Simulation summary

Q: What does r2SCAN give for Mg2RuSi2 [C2/m]?
A: The magnetic moment is 0.00 μB/formula unit.

Q: What does r2SCAN give for MgNi [P4/mmm]?
A: The magnetic moment is 0.00 μB/formula unit.

Q: What does r²SCAN+rVV10 give for CuCdAlTe<sub>3</sub> [Cm]?
A: The magnetic moment is 0.00 μB/formula unit.

Task: estimate the r2SCAN result for Fe3Pt [Immm].
Answer: magnetic moment 9.18 μB/formula unit